Calculated properties

Calculations on Ca2YPbH4 (space group P4/mmm) with r2SCAN yield a crystal density of 4.81 g/cm^3, an E_coh per atom of 3.29 eV atom⁻¹ and an electronic density of states at the Fermi level N(E_F) of 0.20 per eV per atom.
Calculations on NaLi4LuSi2O8 (space group Pbcm) with r2SCAN yield a crystal density of 4.10 g/cm^3, an energy above the lowest-energy combination of other phases of 14 meV/atom and an E_coh per atom of 5.56 eV atom⁻¹.
Calculations on CaFeF5 (space group C2/c, #15) with r2SCAN+U yield a crystal density of 3.13 g/cm^3 and an energy above the lowest-energy combination of other phases of 17 meV/atom. Measurements on CaFeF5 (P21/c) find a density of 3.22 g/cm³.
With r2SCAN+rVV10, we obtain for Sr3Hg8Tl3Te2 (space group R-3m, #166) a crystal density of 9.64 g/cm^3, an energy above the lowest-energy combination of other phases of 45 meV/atom, an E_coh per atom of 2.10 eV atom⁻¹ and an electronic density of states at the Fermi level N(E_F) of 0.35 per eV per atom.
Calculations on ScRh3H4 (space group Pm-3m, #221) with r2SCAN yield a crystal density of 8.80 g/cm^3, an E_coh per atom of 4.09 eV atom⁻¹ and an electronic density of states at the Fermi level N(E_F) of 0.348 per eV per atom.
Calculations on Re5BC2 (space group P3m1) with r2SCAN yield a crystal density of 17.78 g/cm^3, an energy above the lowest-energy combination of other phases of 17 meV/atom, an E_coh per atom of 7.53 eV atom⁻¹ and an electronic density of states at the Fermi level N(E_F) of 0.25 per eV per atom.
Calculations on HgZnGeS4 (space group I-4, #82) with r2SCAN+rVV10 yield a crystal density of 5.06 g/cm^3, an energy above the lowest-energy combination of other phases of 6 meV/atom and an E_coh per atom of 3.20 eV atom⁻¹.
Calculations on BaCdZn (space group Pnma) with r2SCAN yield a crystal density of 6.06 g/cm^3, an energy above the lowest-energy combination of other phases of 38 meV/atom, an E_coh per atom of 1.81 eV atom⁻¹ and an electronic density of states at the Fermi level N(E_F) of 0.53 per eV per atom.
With PBE, we obtain for MgRh6P4 (space group P-6m2, #187) a crystal density of 8.27 g/cm^3, an energy above the lowest-energy combination of other phases of 16 meV/atom, an E_coh per atom of 5.28 eV atom⁻¹ and an electronic density of states at the Fermi level N(E_F) of 0.47 per eV per atom.
Calculations on ZrSiO4 (space group I4_1/amd, #141) with r2SCAN yield a crystal density of 4.63 g/cm^3, an energy above the lowest-energy combination of other phases of -41 meV/atom and an E_coh per atom of 7.02 eV atom⁻¹. In the lab, it shows a density of 4.69 g/cm³ (zircon, single crystal).
With r2SCAN+D4, we obtain for Bi2Sb2Te3Se3 (space group R-3m, #166) a crystal density of 6.82 g/cm^3, an energy above the lowest-energy combination of other phases of 9 meV/atom and an electronic density of states at the Fermi level N(E_F) of 0.02 per eV per atom.
With r2SCAN+D4, we obtain for La2GeI2 (space group R-3m, #166) a crystal density of 5.26 g/cm^3 and an energy above the lowest-energy combination of other phases of -20 meV/atom.
Calculations on PbSe (space group I4_1/amd, #141) with r2SCAN+rVV10 yield a crystal density of 8.35 g/cm^3, an energy above the lowest-energy combination of other phases of 36 meV/atom and an E_coh per atom of 3.54 eV atom⁻¹. In the lab, PbSe (Fm-3m) shows a density of 8.1 g/cm³ (300 K) and a cohesive energy of 523 kJ/mol (heats of formation).
Calculations on K2VOF5 (space group I4mm, #107) with r2SCAN yield a crystal density of 2.90 g/cm^3, an energy above the lowest-energy combination of other phases of -18 meV/atom and an E_coh per atom of 4.56 eV atom⁻¹.
Calculations on A15 Nb3Sn (space group Pm-3n) (+0.5% biaxial strain in the (001) plane) with r2SCAN yield a crystal density of 8.834 g/cm^3, a mean nearest-neighbour distance of 2.697 Å, a d_min(Sn–first shell) of 2.962 Å, a longest Sn–X distance (X = first-shell neighbor) of 2.972 Å and an out-of-plane strain normal to (001) of -0.916 %. When unstrained Nb3Sn (Cr3Si type, Pm-3n) is measured, the density is 8.95 g/cm³.
With r2SCAN, we obtain for NaAlMo2O8 (space group C2/c) a crystal density of 3.66 g/cm^3, an energy above the lowest-energy combination of other phases of -2 meV/atom and an E_coh per atom of 5.63 eV atom⁻¹. Experimentally, NaAlMo2O8 (C2/c) has a density of 3.638 g/cm³ (monoclinic, theoretical density from crystal structure).
Calculations on Cs6PtSeI2 (space group P2_1/m, #11) with r2SCAN+rVV10 yield a crystal density of 4.70 g/cm^3, an energy above the lowest-energy combination of other phases of 68 meV/atom and an E_coh per atom of 2.72 eV atom⁻¹.
With r2SCAN+U, we obtain for La2NiGaO6 (space group C2/m, #12) a crystal density of 7.14 g/cm^3 and an energy above the lowest-energy combination of other phases of 27 meV/atom.
Calculations on YRh3B2 (space group P6/mmm) with r2SCAN yield a crystal density of 8.87 g/cm^3, an energy above the lowest-energy combination of other phases of 2 meV/atom, an E_coh per atom of 6.24 eV atom⁻¹ and an electronic density of states at the Fermi level N(E_F) of 0.36 per eV per atom.
With r2SCAN+U, we obtain for GaAsO4 (space group Cmcm, #63) (NSP calculation) a crystal density of 5.18 g/cm^3. When GaAsO4 (hexagonal, P3121) is measured, the density is 4.2 g/cm³ (calculated from X-ray cell).
Calculations on rock-salt InP (space group Fm-3m) with r2SCAN yield a crystal density of 5.84 g/cm^3, an energy above the lowest-energy combination of other phases of 277 meV/atom, an E_coh per atom of 2.99 eV atom⁻¹ and an electronic density of states at the Fermi level N(E_F) of 0.56 per eV per atom. Experimentally, InP (cubic -43m, F-43m) has a density of 4787 kg/m³, or 4.787 g/cm³. Experimentally, InP (sphalerite, F-43m) has a cohesive energy of 157.4 kcal/mol (heat of atomization from formation and evaporation heats).
Calculations on Mn4Co4CuSn (space group R-3m, #166) with PBE yield a crystal density of 8.36 g/cm^3, an E_coh per atom of 4.20 eV atom⁻¹ and an electronic density of states at the Fermi level N(E_F) of 0.82 per eV per atom.
With r2SCAN, we obtain for Mn2ZnP2 (space group P-4m2, #115) a crystal density of 4.37 g/cm^3, an energy above the lowest-energy combination of other phases of 16 meV/atom and an E_coh per atom of 3.39 eV atom⁻¹.
Calculations on MnPF6 (space group R-3, #148) with r2SCAN+U yield a crystal density of 2.85 g/cm^3 and an energy above the lowest-energy combination of other phases of 349 meV/atom.